LDA+SOC run on CsCu₄S₃ (cesium copper sulfide) (space group P4/mmm) finished: density of states within about 0.4 eV of the Fermi energy = 0.514 states/eV per atom
DFT (PBEsol) run on zirconium (Zr) (space group Fm3̄m), neutral Zr self-interstitial (Zrᵢ), 27 atoms per supercell finished: density of states within about 0.4 eV of the Fermi energy = 1.300 states/eV per atom